Calculated properties

Within r2SCAN, the (100) surface plane of Ta3ZrC4 (I4/mmm) (remark: on (100), with the saddle 0.21 eV below the gas) is found to have a barrier to splitting gaseous H2O in r2SCAN of 0.00 eV.

Within r2SCAN, the (10-11) surface plane of Ti2Hf (P6/mmm) (remark: on (10−11), with the saddle 0.84 eV below the gas) is found to have a barrier to splitting gaseous H2O in r2SCAN of 0.00 eV.